LaMoO4 (C2/c) by DFT-HSE06 => unit-cell volume (Z = 4) 328.1 Å³, volume per atom 13.67 Å³
Hf2WVO8 (Cmmm) by PET-OMat-S (machine-learned potential) => unit cell volume 291.1 Å³, number of atoms in the cell 24
Sn (Pm-3m) by DFT (LDA) (remark: doubtful) => unit cell volume (1 atom) 27.15 Å³, volume per atom 27.15 Å³
wurtzite-derived orthorhombic N2SnZn (Pna21) by DFT-PBE => unit cell volume (Z = 4) 223.0 Å³
BaPt2 (Fd-3m) by r²SCAN+rVV10 => volume of the unit cell 502.3 Å³, number of atoms in the cell 24, volume per atom 20.93 Å³
B4PbSiV10 (I422) by DFT-PBEsol => volume of the unit cell 375.1 Å³, number of atoms in the cell 32
ordered PdAl0.75In1.25 (P-43m) by PET-OMAD-S (machine-learned potential) => unit cell volume 238.0 Å³, number of atoms in the cell 12, volume per atom 19.83 Å³
Au3Ta (P4/mmm) by BEEF-vdW => unit cell volume (4 atoms) 72.98 Å³, volume per atom 18.24 Å³